Computed values

According to r2SCAN meta-GGA, CuLa₂N in Cmcm, orthorhombic has a Cu-site Vzz of 7.56 ×10²¹ V/m², an EFG asymmetry parameter η at the Cu site of 0.84, a magnitude of CQ(Cu) of 40.2 MHz, a max. NQR freq. (Cu) of 22.4 MHz, a N-site Vzz of -1.57 ×10²¹ V/m² and an EFG asymmetry parameter η at the N site of 0.01.

At the r²SCAN+rVV10 level, Na₃Se₆TaTl₂ in C2/m, monoclinic shows a Tl-site Vzz of 1.71 ×10²¹ V/m², an EFG asymmetry parameter η at the Tl site of 0.26, a Ta-site Vzz of -4.01 ×10²¹ V/m², an EFG asymmetry parameter η at the Ta site of 0.21, a magnitude of CQ(Ta) of 308 MHz and a max. NQR freq. (Ta) of 65.6 MHz.

According to r²SCAN+rVV10, In₂S₂Se in I4₁md, tetragonal has a S-site Vzz of -4.62 ×10²¹ V/m², an EFG asymmetry parameter η at the S site of 0.34, a magnitude of CQ(S) of 7.76 MHz and a max. NQR freq. (S) of 3.95 MHz.

At the r2SCAN meta-GGA level, PSiW₂ in P4mm, tetragonal shows a Si-site Vzz of -0.65 ×10²¹ V/m², an EFG asymmetry parameter η at the Si site of 0.00, a P-site Vzz of 1.61 ×10²¹ V/m² and an EFG asymmetry parameter η at the P site of 0.00.

At the r²SCAN+rVV10 level, BaSb₂Te₄ in Cmcm, orthorhombic shows a Ba-site Vzz of 6.47 ×10²¹ V/m², an EFG asymmetry parameter η at the Ba site of 0.03, a magnitude of CQ(Ba) of 36.9 MHz, a max. NQR freq. (Ba) of 18.5 MHz, a Sb-site Vzz of -5.49 ×10²¹ V/m² and an EFG asymmetry parameter η at the Sb site of 0.20.

At the r2SCAN meta-GGA level, Fe₁₀LaSi₂ in Immm, orthorhombic shows a La-site Vzz of 11.5 ×10²¹ V/m², an EFG asymmetry parameter η at the La site of 0.09, a magnitude of CQ(La) of 57.3 MHz, a max. NQR freq. (La) of 12.3 MHz, a Si-site Vzz of -2.44 ×10²¹ V/m² and an EFG asymmetry parameter η at the Si site of 0.97.

At the r2SCAN meta-GGA level, AcNaO₂ in I4₁/amd, tetragonal shows an O-site Vzz of -3.24 ×10²¹ V/m², an EFG asymmetry parameter η at the O site of 0.78, a magnitude of CQ(O) of 2.01 MHz and a max. NQR freq. (O) of 0.550 MHz.

According to r²SCAN+rVV10, C₁₀H₇ClN₂O₂ in P2₁, monoclinic has a Cl-site Vzz of 35.8 ×10²¹ V/m², an EFG asymmetry parameter η at the Cl site of 0.16, a magnitude of CQ(Cl) of 70.8 MHz and a max. NQR freq. (Cl) of 35.5 MHz.